Calculated properties

Ru₃(CO)₆Cl₆·8H₂O in P1̄, no. 2 by r2SCAN+rVV10 => nearest neighbours (H–O) 0.96 Å, nearest neighbours (C–O) 1.14 Å, nearest neighbours (Ru–C) 1.88 Å, nearest neighbours (Ru–O) 2.10 Å, nearest neighbours (H–Cl) 2.17 Å, nearest neighbours (Ru–Cl) 2.42 Å
C₂K₂MnO₆ in R3̄m, no. 166 by HSE06 => theoretical band gap 5.32 eV
W2C in P-31m, +1% biaxial strain in the (11-20) plane by r²SCAN => reflectance at 589 nm 51.36 %, refractive index at 589 nm 3.360, extinction coefficient at 589 nm 2.936, refractive index at 193 nm 2.215, extinction coefficient at 193 nm 2.230
a-Zn₀.₆₇Ga₀.₃₃O₁.₁₆ by r2SCAN+rVV10 (remark: a learned potential made the glass) => electronic dielectric constant 3.95, static dielectric constant 11.9
zincblende AlAs by r²SCAN (remark: signs depend on the cell's orientation) => electrons' part of the Pockels coefficient (r41) -1.56 pm/V
tetragonal rutile O₂Sn, tin–oxygen divacancy by HSE06 (remark: v_O–v_Sn(+2) can rearrange into a lower defect; the host may rearrange around v_O–v_Sn(+2); a lower state of v_O–v_Sn(+2) may be missing; v_O–v_Sn can rearrange into a lower defect; v_Sn(0) can rearrange into a lower defect; the host may rearrange around v_Sn(0); v_Sn can rearrange into a lower defect) => binding energy (positive if they attract) (v_O(+2) + v_Sn(0) → v_O–v_Sn(+2)) 2.17 eV
As₆Ba₂O₁₁ in P1, no. 1 by r²SCAN => mean phonon frequency (Ba) 90 cm-1, mean phonon frequency (As) 225 cm-1, mean phonon frequency (O) 412 cm-1
Cl₄FFr in C2/m, no. 12 by r2SCAN+rVV10 => electron effective mass 0.70 m_e
Se₃Zr in P2₁/m, no. 11 by HSE06 => theoretical least direct gap 1.38 eV
Al₇Sr₂Zn in P4̄m2, no. 115 by r²SCAN => volume 21.8 Å³/atom
Ca₂O₈Sn₃ in C2/m, no. 12 by r2SCANh => formation energy -2.33 eV/atom
BaCdOTe in P6₃mc, no. 186 by r²SCAN => bulk modulus 43 GPa
AsGeSe in Pnna, no. 52, fluorine at the selenium position, in the growth that favours it most by r2SCAN+rVV10 with HSE06 band edges => formation energy with Fermi level in mid gap 1.36 eV
BiLi₄O₆Tl in C2, no. 5 by r²SCAN => hole mass (at 17° from the normal to the ab plane) 1.9 m_e, hole mass (along b) 2.5 m_e, hole mass (at 17° from a) 4.9 m_e
F₆Na₂Ti in P321, no. 150 by r²SCAN => electron density of states mass 22 m_e, effective density of conduction states at 300 K 2.6e+21 per cm³, distance to the next conduction band 0.00 eV, hole density of states mass 41 m_e, effective density of valence states at 300 K 6.7e+21 per cm³, distance to the next valence band 0.00 eV
PdRhSi₂Y in I4̄m2, no. 119 by r²SCAN => resistivity times mean free path along worst axis 20.9 ×10⁻¹⁶ Ω m²